With r²SCAN, we obtain for LaCo4Ga (P-6m2, No. 187) a Vzz at the La nucleus of 11.0 ×10²¹ V/m², an asymmetry parameter of the electric field gradient at La of 0.00, a magnitude of the La quadrupole coupling constant of 54.9 MHz, a frequency of the uppermost La NQR line of 11.8 MHz, a Vzz at the Ga nucleus of -7.07 ×10²¹ V/m² and an asymmetry parameter of the electric field gradient at Ga of 0.00.
With r²SCAN, we obtain for Sr2Pa2O5Se2 (I4/mmm, No. 139) a Vzz at the Se nucleus of 5.78 ×10²¹ V/m² and an asymmetry parameter of the electric field gradient at Se of 0.00.
Calculations on NaYbS2 (R-3m, No. 166) with r²SCAN yield a Vzz at the Na nucleus of -0.17 ×10²¹ V/m², an asymmetry parameter of the electric field gradient at Na of 0.00, a magnitude of the Na quadrupole coupling constant of 0.422 MHz, a frequency of the uppermost Na NQR line of 0.211 MHz, a Vzz at the S nucleus of 1.74 ×10²¹ V/m² and an asymmetry parameter of the electric field gradient at S of 0.07.
With r²SCAN, we obtain for SrGaAsO (P63mc) a Vzz at the O nucleus of 6.21 ×10²¹ V/m², an asymmetry parameter of the electric field gradient at O of 0.00, a magnitude of the O quadrupole coupling constant of 3.84 MHz and a frequency of the uppermost O NQR line of 1.15 MHz.
Calculations on Ce3Sb2N2 (C2/m, No. 12) with r²SCAN yield a Vzz at the Sb nucleus of 16.5 ×10²¹ V/m², an asymmetry parameter of the electric field gradient at Sb of 0.14, a magnitude of the Sb quadrupole coupling constant of 217 MHz, a frequency of the uppermost Sb NQR line of 64.8 MHz, a Vzz at the N nucleus of -0.43 ×10²¹ V/m² and an asymmetry parameter of the electric field gradient at N of 0.44.
With r²SCAN, we obtain for La4Ge2C (Cmce) a Vzz at the Ge nucleus of -3.86 ×10²¹ V/m², an asymmetry parameter of the electric field gradient at Ge of 0.42, a magnitude of the Ge quadrupole coupling constant of 18.3 MHz, a frequency of the uppermost Ge NQR line of 3.00 MHz, a Vzz at the C nucleus of 0.70 ×10²¹ V/m² and an asymmetry parameter of the electric field gradient at C of 0.32.
With r²SCAN, we obtain for PaRuAsH (P4/nmm, No. 129) a Vzz at the Ru nucleus of -1.53 ×10²¹ V/m², an asymmetry parameter of the electric field gradient at Ru of 0.00, a magnitude of the Ru quadrupole coupling constant of 17.1 MHz, a frequency of the uppermost Ru NQR line of 5.12 MHz, a Vzz at the As nucleus of 2.06 ×10²¹ V/m² and an asymmetry parameter of the electric field gradient at As of 0.00.
Calculations on Bi5Al2O12 (C2/m, No. 12) with r²SCAN yield a Vzz at the Al nucleus of 1.11 ×10²¹ V/m², an asymmetry parameter of the electric field gradient at Al of 0.92, a magnitude of the Al quadrupole coupling constant of 3.93 MHz and a frequency of the uppermost Al NQR line of 1.05 MHz.